Formula  Space group  Case  Theory  Remark  Seebeck coefficient at room temperature and a carrier concentration of 1e+18 cm⁻³ [μV K⁻¹]  Seebeck coefficient at room temperature and a carrier concentration of 1e+19 cm⁻³ [μV K⁻¹]  Seebeck coefficient at room temperature and a carrier concentration of 1e+20 cm⁻³ [μV K⁻¹]  Seebeck coefficient at room temperature and a carrier concentration of 1e+21 cm⁻³ [μV K⁻¹]
C4 K3 N4 O2 Re1  P1̄  conduction-band electrons  r2SCAN + SOC  The electrons are so heavy that they may hop rather than move in bands, which the calculation assumes  -757  -558  -359  -152